Simulation summary

DFT (r2SCAN) gives La<sub>2</sub>FeIrPd<sub>2</sub>Sb<sub>4</sub> (P4mm) (superlattice with 1/1 periodicity) a ΔE<sub>f</sub> of -0.77 eV per atom.
DFT (r2SCAN) predicts that the barium yttrium iridium oxide Ba<sub>3</sub>YIrO<sub>6</sub> (R-3c) has a ∂E<sub>g</sub>/∂p of 20.1 meV/GPa, a theoretical band-gap deformation potential dE_g/d ln V of -2.21 eV, a theoretical direct band gap deformation potential ∂E<sub>g</sub>,dir/∂ln V of -2.27 eV and a K of 110 GPa.
DFT (r2SCAN) predicts that the calcium silver indium fluoride CaAgInF<sub>6</sub> (P4<sub>2</sub>nm) has an energy above the ground-state hull of 37 meV per atom, a crystal binding energy relative to isolated atoms of 4.30 eV per atom and a theoretical density of 4.39 g/cm³.
TASK gives B8 MgTe (+4.5% (0001) biaxial strain, out-of-plane dimension fixed) a hole effective mass (harmonic mean over directions) of 0.384 m0.
M06-HF gives the cesium potassium gold antimonide CsK<sub>3</sub>Au<sub>2</sub>Sb<sub>2</sub> (Pm) a theoretical band gap of 5.62 eV.
DFT (r2SCAN) predicts that MoMn<sub>2</sub>GeN (P4/mmm) has a DOS(E<sub>F</sub>) of 0.55 per eV per atom.
r2SCAN+rVV10 gives 121Sb Mössbauer spectroscopy of KSbBr<sub>4</sub> (C2/c) a δ<sub>IS</sub> (Sb, rel. to InSb) of -9.49 mm/s, a nuclear quadrupole coupling constant of antimony of 0.81 mm/s, an antimony electric field gradient (V<sub>zz</sub>) of 1.84 ×10²¹ V/m² and an asymmetry parameter of the electric field gradient at Sb of 0.99.
MACE-MPA-0 (machine-learned potential) gives GeAlGaO4 (Cc) a ΔE<sub>f</sub> of -2.18 eV per atom.
DFT (r2SCAN) gives SrPd2Ag4 (I4/mmm) a DOS(E<sub>F</sub>) of 0.31 per eV per atom.
OFR2 predicts that the zirconium cobalt arsenide ZrCoAs (P4/nmm) has an electronic density of states near the Fermi level (within about 0.2 eV) of 0.803 states/eV per atom.
hybrid DFT (HSE06) gives ScUS4 (C2/m) a theoretical band gap of 1.92 eV.
hybrid DFT (HSE06) predicts that Rb3Mg2US6 (C2/m) has a theoretical band gap of 2.80 eV.
DFT (r2SCAN) gives the Mg-Ni-Al compound Mg<sub>5</sub>Ni<sub>6</sub>Al (Immm) a ΔE<sub>f</sub> of -0.20 eV per atom.
r2SCAN+rVV10 predicts that the Nd-Bi compound Nd<sub>5</sub>Bi<sub>3</sub> (P6<sub>3</sub>/mcm) has a N(E<sub>F</sub>) including spin-orbit coupling of 0.81 per eV per atom.
Boltzmann equation in r2SCAN predicts that the magnesium zinc telluride Mg<sub>2</sub>ZnTe<sub>3</sub> (Cmc2<sub>1</sub>) (temperature: 300) has a mean κ<sub>lat</sub> at room temperature obtained by solving the phonon Boltzmann equation with r2SCAN force constants of 9.75 W/m·K, a smallest principal value of the lattice thermal conductivity tensor at room temperature calculated with the r²SCAN functional of 8.80 W/m·K, a lattice thermal conductivity anisotropy ratio κ<sub>max</sub>/κ<sub>min</sub> at room temperature (BTE, r2SCAN) of 1.23, an average frequency-normalised phonon linewidth at room temperature (Boltzmann transport, r2SCAN) of 1.00 % and a relative coherence contribution to the lattice thermal conductivity at room temperature (BTE, r2SCAN) of 0.83 %.
DFT (r2SCAN) predicts that the Mn-Ni-Ga compound MnNi<sub>9</sub>Ga<sub>2</sub> (P4/mmm) has a bulk modulus B<sub>0</sub> of 195 GPa.
DFT (r2SCAN) gives the Ru-Pt-Al compound RuPt<sub>2</sub>Al<sub>4</sub> (R-3m) a NN Pt–Al separation of 2.52 angstrom and a NN Ru–Al separation of 2.60 angstrom.
DFT (r2SCAN) gives CuAl<sub>2</sub>PSe<sub>2</sub> (I-4m2) a volume of 21.2 Å3/atom.
r2SCAN+rVV10 with HSE06 band edges predicts that Vac<sub>Ba</sub> in CaAl2Si2-type BaMg<sub>2</sub>As<sub>2</sub> (P-3m1) (remark: further charges may be stable) has a ZPL energy for electron capture by the -1 charge state of 1.16 eV.
DFT (r2SCAN) gives rock-salt SrO (Fm-3m) a phonon free energy at 50 K of 41 meV per atom, a phonon free energy at 100 K of 39 meV per atom, a phonon free energy at 200 K of 25 meV per atom, a phonon free energy at 298 K of 2 meV per atom, a phonon free energy at 600 K of -112 meV per atom and a phonon free energy at 1000 K of -321 meV per atom.
DFT (r2SCAN) predicts that the sodium strontium vanadium oxide NaSrVO<sub>4</sub> (P2<sub>1</sub>/c) has a sodium electric field gradient (V<sub>zz</sub>) of -0.57 ×10²¹ V/m², an asymmetry parameter of the electric field gradient at Na of 0.33, a size of the Na NMR quadrupolar coupling C<sub>Q</sub> of 1.44 MHz, a highest-frequency Na NQR line of 0.735 MHz, a strontium electric field gradient (V<sub>zz</sub>) of 4.09 ×10²¹ V/m² and an asymmetry parameter of the electric field gradient at Sr of 0.61.
r2SCAN+rVV10 gives orthorhombic barium titanate (100) covered by praseodymium oxytelluride (102) a work per unit area to separate the interface into two free surfaces of 1.81 J m-2, a closest atomic contact across the interface of 1.87 angstrom and an interface dipole of -0.98 eV.
SevenNet-0 (machine-learned potential) gives CaPtGe (Imm2) a softest optical mode frequency at q = 0 (negative if unstable) of 57.12 cm⁻¹.
r2SCAN-L gives the yttrium hafnium arsenide YHfAs (P4/nmm) a volume of 21.9 Å3/atom.
DFT (r2SCAN) predicts that the niobium cobalt aluminum silicide Nb<sub>3</sub>CoAl<sub>3</sub>Si<sub>2</sub> (P-62m) has a niobium electric field gradient (V<sub>zz</sub>) of 1.23 ×10²¹ V/m², an asymmetry parameter of the electric field gradient at Nb of 0.56, a size of the Nb NMR quadrupolar coupling C<sub>Q</sub> of 9.54 MHz, a highest-frequency Nb NQR line of 1.55 MHz, a cobalt electric field gradient (V<sub>zz</sub>) of -2.82 ×10²¹ V/m² and an asymmetry parameter of the electric field gradient at Co of 0.00.
DFT (LDA) predicts that MnFePtNi3 (Pmmm) (1 + 1 superlattice) has a magnetic moment per atom of 1.20 Bohr magnetons per atom.
r2SCAN + SOC gives CuGaSeS (Cc) (remark: The undoped crystal's own electrons and holes change the coefficient by 10 μV/K or more up to 10¹⁸ per cm³ at 900 K, and the second set's often at heavier doping and lower temperature too. Those values hang on the gap, and on giving electrons and holes the same relaxation time. r2SCAN usually makes a gap too narrow. HSE06 gives these bands a gap of 1.72 eV) an intrinsic thermopower along the most conductive direction at 600 K of -379 μV K⁻¹, an intrinsic thermopower along the most conductive direction at 900 K of -290 μV K⁻¹, an intrinsic Seebeck coefficient along the second most conductive axis at 600 K of -563 μV K⁻¹, an intrinsic Seebeck coefficient along the second most conductive axis at 900 K of -412 μV K⁻¹, a zero-doping Seebeck coefficient at 600 K in the third most conductive principal direction of -653 μV K⁻¹ and a zero-doping Seebeck coefficient at 900 K in the third most conductive principal direction of -367 μV K⁻¹.
optB88-vdW gives the indium bismuth sulfide InBiS<sub>3</sub> (Cmc2<sub>1</sub>) an average electron effective mass of 0.35 m0.
DFT (r2SCAN) predicts that L21 MnFe<sub>2</sub>Ga (remark: not the ground state) has a ΔE<sub>f</sub> of 0.05 eV per atom.
r2SCAN+U gives Suzuki phase Na<sub>6</sub>MnCl<sub>8</sub> a phonon free energy at 50 K of 28 meV per atom, a phonon free energy at 100 K of 24 meV per atom, a phonon free energy at 200 K of 4 meV per atom, a phonon free energy at 298 K of -28 meV per atom, a phonon free energy at 600 K of -167 meV per atom and a phonon free energy at 1000 K of -411 meV per atom.
DFT (r2SCAN) gives the Sr-Ca-Ga compound SrCaGa<sub>4</sub> (Immm) a ΔE<sub>f</sub> of -0.58 eV per atom.
DFT (r2SCAN) predicts that the zirconium iridium boride ZrIr<sub>3</sub>B<sub>4</sub> (P6<sub>3</sub>/m) has a theoretical E<sub>gap</sub> with SO coupling of 0.00 eV.